First-principles data

ZnBaSiO4 (space group Cc, no. 9) was studied in PBE, where its total spin moment equals 0.00 μB per formula unit.
Within r²SCAN+U, TiVMo2O6 (space group R3) is found to have a net magnetic moment of 3.0 μB per formula unit.
Within r²SCAN, ZnRh3Sr4 (space group Pmm2, no. 25) is found to have a total spin moment of 0.00 μB/formula unit.
Within r²SCAN+rVV10, Zn5Pd6Fe (space group C2/m, no. 12) (remark: other calculations of this phase find no net moment) is found to have a total magnetic moment per formula unit of 3.64 μB.
WAcN3 (space group R3c, no. 161) was studied in r²SCAN, where its magnetic moment equals 0.00 μB/formula unit.
MnCoO3 (space group R-3, no. 148) was studied in LDA, where its net moment equals 0.00 μB/formula unit.
Nb9S (space group Amm2) was studied in r²SCAN, where its magnetic moment per formula unit equals 0.00 μB.
BeIBr (space group Pna2_1, no. 33) was studied in HSE06+D3, where its net moment equals 0.00 μB/formula unit.
Within r²SCAN+rVV10, CdTl2Cl4 (space group Cmce, no. 64) is found to have a magnetic moment of 0.00 μB per formula unit.
C12H36Cl12O6S6Tc3 (space group P-1, no. 2) was studied in DD-RSH-CAM (remark: another spin order may be lower), where its magnetic moment equals 9.0 μB/formula unit.
Within r²SCAN, Pt7ScBa2As3 (space group I-4m2, no. 119) is found to have a total spin moment of 0.00 μB/formula unit.
Within r²SCAN, IrW4B4 (space group C2/m, no. 12) is found to have a total magnetic moment per formula unit of 0.00 μB.